First-principles data

| Formula | Space group | System | Method | Remark | Result |
|---|---|---|---|---|---|
| Al$_{4}$Co$_{2}$Ni$_{3}$Pt$_{3}$ | Pm, monoclinic | pressure: 5 GPa | DFT-PBEsol | - | average volume per atom 12.3 Å^3/atom |
| Ga$_{2}$Ta$_{3}$ | P4/mbm, tetragonal | - | DFT-r2SCAN | - | ΔE$_{f}$ -0.36 eV/atom |
| RbNpWO6 | Imma | - | DFT-r2SCAN | - | conduction-band effective mass 1.40 m_e |
| S$_{4}$Se$_{2}$Sn$_{2}$Zr | C2/m, monoclinic | - | MS0 | doubtful: it includes the strain energy of another functional's geometry | ΔE$_{f}$ -0.73 eV/atom |
| CuH$_{3}$Mg | Ama2, orthorhombic | - | DFT-HSE06 | - | calculated band gap E$_{g}$ 2.10 eV |
| InPt$_{2}$Y | P2$_{1}$/m, monoclinic | - | DFT-r2SCAN | - | ε$_{1}$ at 633 nm -3.5; absorptive part ε$_{2}$ of the complex permittivity for 633 nm light 19 |
| AgAlBaF$_{6}$ | P312, trigonal | pressure: 3 GPa | HSE06+BSE | - | binding energy of the lowest Q = 0 exciton 2.364 eV; reflectance R at λ = 589 nm 4.609 %; n at 589 nm 1.547 |
| beta-tungsten monoboride | Cmcm, orthorhombic | +2.4% uniaxial strain parallel to [010] | PET-OMat-S (machine-learned potential) | - | lowest zone-center optical phonon frequency (negative if imaginary) 146.7 cm-1 |
| CaCuAs | P63/mmc | C on As's site | DFT-HSE06 | - | (0/-) charge transition level above the VBM 0.00 eV; (0/-) charge transition level below the CBM 0.52 eV |
| TiSi$_{2}$ (001) (Fddd)/SrMg$_{2}$Bi$_{2}$ (0001) (P-3m1) interface | - | - | r2SCAN+rVV10 | this method failed a lab check: work of separation | work of separation 1.39 J m⁻² |
| Ra3SrSe4 | Cmmm | - | DFT-PBEsol | - | lowest zone-center optical phonon frequency (negative if imaginary) 42.86 cm-1; mean electronic dielectric constant ε$_{∞}$ 5.387; directionally averaged long-wavelength refractive index 2.321 |
| Ca$_{2}$Li$_{4}$MgN$_{6}$Si$_{2}$ | C2/m, monoclinic | Mg vacancy, growth conditions most conducive to defect formation | r2SCAN with HSE06 band edges | - | E$_{form}$ (E$_{F}$ at midgap) 2.02 eV |
| Ni2SiO4 | Fd-3m | +3% biaxial strain in the (111) plane, other dimensions held | DFT-r2SCAN | - | magnetization M 0.57 Bohr magnetons per atom |
| Cu2HgSnSe4 | Pmn21 | - | r2SCAN + SOC | The undoped crystal's own electrons and holes change the coefficient by 10 μV/K or more up to 10¹⁹ per cm³ at 300 K, up to 10²⁰ at 600 K and up to 10²⁰ at 900 K, and the second set's often at heavier doping and lower temperature too. Those values, of which some even have their sign reversed, hang on the gap, and on giving electrons and holes the same relaxation time. r2SCAN can close a real gap | undoped electrical conductivity over relaxation time along the a axis at 300 K 0.75 ×10¹⁸ per Ω m s; undoped electrical conductivity over relaxation time along the a axis at 600 K 1.9 ×10¹⁸ per Ω m s; undoped electrical conductivity over relaxation time along the a axis at 900 K 3.5 ×10¹⁸ per Ω m s; intrinsic b-axis conductivity per unit relaxation time (σ$_{b}$/τ) at T = 300 K 0.82 ×10¹⁸ per Ω m s; intrinsic b-axis conductivity per unit relaxation time (σ$_{b}$/τ) at T = 600 K 2.2 ×10¹⁸ per Ω m s; intrinsic b-axis conductivity per unit relaxation time (σ$_{b}$/τ) at T = 900 K 3.9 ×10¹⁸ per Ω m s |
| CaOSrTe | P4/nmm, tetragonal | - | DFT-HSE06 | - | calculated smallest direct band-gap energy E$_{g}$,dir 2.66 eV; calculated band gap with SOC 2.44 eV; calculated minimum vertical band gap in the presence of SOC 2.44 eV |
| VO$_{2}$F (vanadium dioxyfluoride) | Pnma, orthorhombic | T = 300 K | r2SCAN+rVV10 | - | median heat-carrier speed in the most thermally conductive direction 3.0 km s⁻¹; median relaxation time τ of the heat carriers in the direction of maximum thermal conductivity 3.1 ps |